DFT results

Task: estimate the r2SCAN result for YCo4Cu in P-6m2.
Answer: unit cell volume 82.56 Å³ and number of atoms in the cell 6

Q: What does PBEsol give for rhombohedral BaAl$_{2}$ZrO$_{6}$ in R32?
A: The unit cell volume (hexagonal axes) is 322.3 Å³ and the number of atoms in the cell is 30.

Task: estimate the r2SCAN result for YAlMoN4 in Cmcm.
Answer: unit cell volume 373.2 Å³, number of formula units Z 4 and volume per atom 13.33 Å³

Task: estimate the PET-OMAD-S (machine-learned potential) result for monoclinic CoAuNi$_{2}$Si$_{4}$ in Pm.
Answer: unit cell volume 102.4 Å³ and number of atoms in the cell 8

Q: What does PBEsol give for Ta3NbIr4 in I4/mmm?
A: The unit cell volume is 249.6 Å³ and the number of atoms in the cell is 16.

Task: estimate the PBEsol result for hexagonal Eu$_{2}$PdCuP$_{2}$ in P-6m2.
Answer: unit cell volume (6 atoms) 115.1 Å³ and volume per atom 19.19 Å³

Task: estimate the LDA result for tetragonal Ga$_{2}$AlN$_{3}$ in I-4m2.
Answer: unit cell volume (Z = 2) 133.2 Å³

Q: What does PBEsol give for orthorhombic Hf$_{4}$NbC$_{3}$N$_{2}$ in Imm2?
A: The unit cell volume (Z = 2) is 232.7 Å³ and the volume per atom is 11.64 Å³.

Task: estimate the PBEsol result for orthorhombic GaAl$_{2}$N$_{3}$ in Imm2.
Answer: unit cell volume 129.2 Å³ and number of atoms in the cell 12

Q: What does r2SCAN give for orthorhombic YGe$_{5}$ in Cmcm?
A: The unit cell volume is 488.9 Å³ and the number of atoms in the cell is 24.

Q: What does r2SCAN give for orthorhombic PuRhBi in Pnma?
A: The unit cell volume (Z = 4) is 278.6 Å³.

Q: What does PBEsol give for tetragonal Nb$_{4}$Mn in I4/m?
A: The unit cell volume (Z = 2) is 160.9 Å³.

Task: estimate the r2SCAN+rVV10 result for BaCdSe2 in Pnma.
Answer: unit cell volume (16 atoms) 472.8 Å³

Task: estimate the r2SCAN+rVV10 result for TlTaSe3 in Pnma.
Answer: unit cell volume 513.6 Å³ and number of formula units Z 4

Task: estimate the MACE-MPA-0 (machine-learned potential) result for tetragonal Ti$_{2}$Ag$_{5}$ in I4/mmm.
Answer: unit cell volume 248.9 Å³ and number of atoms in the cell 14

Q: What does r2SCAN+rVV10 give for trigonal Ca$_{2}$Sc$_{2}$O$_{5}$ in P-3m1?
A: The unit cell volume (Z = 3) is 331.3 Å³.